KNbI3Cl3 (space group R3m) by r²SCAN+rVV10 => electron occupation of the 3p subshell per potassium atom 6.0, normalized first moment of the occupied K 3p projected density of states about the VBM -13.45 eV, electron occupation of the 4d subshell per niobium atom 3.6, electron occupation of the 5p subshell per iodine atom 5.2, normalized first moment of the occupied I 5p projected density of states about the VBM -1.55 eV, electron occupation of the 3p subshell per chlorine atom 5.4
AlNi9Y2 (space group Cmmm) by DFT (r2SCAN) => DOS(E_F) 0.70 per eV per atom
S5SeSn4 (space group C2/m) by r²SCAN+rVV10 => B_0 28 GPa
Zr0.75Y0.25B12 (space group Fm-3m), random solid solution by DFT (r2SCAN) => ΔE_mix -0.2 meV atom⁻¹, ΔH_mix/[x(1 − x)] -0.014 eV per shared site, density ρ 3.59 g cm⁻³, unit-cell volume increase over the Vegard value 0.0 %
GdI6Na2Tl (space group C2) by r²SCAN+rVV10 shifted to the HSE06 gap => photon energy at which the direct absorption coefficient reaches 1 μm⁻¹ 4.15 eV, theoretical onset energy in excess of the band gap E_g 0.39 eV, photon energy at which the direct absorption coefficient reaches 10 μm⁻¹ 5.07 eV, α at 589 nm (direct transitions only) 0.00 per μm, theoretical maximum power conversion efficiency of a 0.5 μm thick solar cell from direct absorption 0.0 %
β-gallia-type alumina(100) covered by bismuth(0001) by r²SCAN+rVV10 with HSE06 band edges => electron barrier height 2.50 eV
TiPdP (space group P-62m) by DFT (r2SCAN) => average Ti Bader charge 1.47 e, average Pd Bader charge -0.49 e, average P Bader charge -0.98 e
(102)-oriented AgF6V surface (space group P42/mcm), outermost layer F, subsurface F and F, from the bulk band edges by DFT (r2SCAN) => surface IP 8.2 eV
LaO glass (atomic ratio La:O = 40:60), point defect Sb_La, mean over sites, Fermi level at the valence band's top, against rhombohedral Sb and double hcp La by DFT (r2SCAN) (remark: the same calculation in HSE06 failed its lab check; a learned potential made the glass) => E_form for charge state +2 2.10 eV, E_form for charge state +1 4.57 eV, E_form for charge state 0 5.37 eV, E_form for charge state -1 8.54 eV
GeO14Ti3Y4 (space group R-3m), point defect Va_Ge, at the allowed chemical potentials that minimize its formation energy by r²SCAN with HSE06 band edges => E_form (E_F at midgap) 3.83 eV
OSe3Te (space group P1), holes in the valence band by HSE06 + spin-orbit coupling => S (900 K, doping 1e+18 cm⁻³) 658 uV/K, S (900 K, doping 1e+19 cm⁻³) 461 uV/K, S (900 K, doping 1e+20 cm⁻³) 268 uV/K, S (900 K, doping 1e+21 cm⁻³) 104 uV/K
Se2W (space group P-6m2) by DFT (r2SCAN) (remark: signs depend on the cell's orientation) => nonlinear optical coefficient d22 9.93 pm/V